{"formula": "CaBi2Ta2O9", "sg": "Cmc21", "xc": "hybrid DFT (HSE06)", "calculated energy band gap [eV]": 4.3}
{"formula": "MnO9P3Rb", "sg": "R3", "xc": "r2SCAN+U", "calculated energy band gap [eV]": 4.3}
{"formula": "BaCaCl6K2", "sg": "P21/c", "xc": "hybrid DFT (HSE06)", "calculated energy band gap [eV]": 6.8}
{"formula": "potassium hypomanganate", "sg": "I-42m", "xc": "DFT (r2SCAN)", "calculated energy band gap [eV]": 2.0}